First-principles data

compound	space group	theory	remark	result
O32 Sr23 Ti1 Zr4	#65	r2SCAN	-	total spin moment 0.00 μB per formula unit
L10 NiFe	P4/mmm	r2SCAN	-	total spin moment 3.52 μB/formula unit
Bi1 F3 Sc2	#63	r2SCAN+rVV10	the magnetic order is undecided	magnetic moment 0.13 μB per formula unit
Nd3ThN4	Cmmm	r2SCAN	4f moments left out	magnetic moment per formula unit 0.00 μB
Ge1 In4 Mg2 Na8 S11 Se4 Sn1 Te1	#1	r2SCANh	-	magnetic moment 0.00 μB per formula unit
Ag1 Au7 Co1 Sn3	#44	PBEsol	doubtful; another spin order may be lower	total spin moment 0.91 μB/formula unit
Li2 N2 Sn1	#164	PBE	-	net magnetic moment 0.00 μB/formula unit
Mo32 O47	#5	r2SCAN+U	-	net magnetic moment 0.00 μB per formula unit
Ca1 Ho2 O4	#227	HSE06	4f moments left out	total spin moment 0.00 μB per formula unit
Cu1 Fe1 Pd1	#12	r2SCAN	-	total magnetic moment per formula unit 3.38 μB
Al1 Mg2 Mn3 S8	#12	r2SCAN	-	magnetic moment 3.83 μB/formula unit
Cr1 Cs1 Na2 S4	#121	r2SCAN+rVV10	-	magnetic moment 0.00 μB/formula unit